With DFT-r2SCAN, we obtain for trigonal Hf3TaAl2 (space group P-3m1) a cell volume of 113.8 Å³ and a number of atoms in the cell of 6.
Calculations on TeSe3O8 (space group C2) with DFT-r2SCAN yield a cell volume V of 343.0 Å³ and a number of formula units Z of 2.
Calculations on tetragonal Ba2AgAu4Ga3 (space group P-4m2) with DFT-r2SCAN yield a conventional cell volume of 233.1 Å³ and a number of formula units Z of 1.
Calculations on hexagonal BaAl2Sn3 (space group P6/mmm) with r2SCAN+SOC yield a cell volume V (Z = 1) of 169.0 Å³.
With PET-OMat (a learned potential that was trained on PBE), at its own relaxed structure and not DFT's, we obtain for orthorhombic LaPt (space group Cmcm) a conventional cell volume (Z = 4) of 204.1 Å³.
Calculations on orthorhombic Cd2Sn2STe3 (space group Pmmm) with DFT-r2SCAN yield a unit cell volume of 225.3 Å³ and a number of atoms in the cell of 8.
With DFT-PBEsol, we obtain for orthorhombic Pt3Al (space group Cmmm) a unit cell volume (8 atoms) of 117.7 Å³ and a volume per atom of 14.71 Å³.
Calculations on monoclinic BaPt2BiSb (space group P2_1/m) with PET-MAD-S 1.6 (machine-learned potential) yield a volume of the conventional unit cell of 252.7 Å³ and a number of formula units Z of 2.
Calculations on tetragonal Zr3AgZn2 (space group P4mm) with MACE-MPA-0 (machine-learned potential) yield a cell volume (6 atoms) of 115.8 Å³.
Calculations on ZrCoSi (space group Pnma) with DFT-r2SCAN yield a cell volume of 177.2 Å³ and a number of formula units Z of 4.
Calculations on Ge3N4 (space group P31c) with DFT-r2SCAN yield a unit cell volume (Z = 4) of 347.1 Å³.
With PET-OMat-S+D3(BJ) (machine-learned potential), we obtain for cubic TaMnCoAl (space group F-43m) a cell volume (Z = 4) of 203.3 Å³.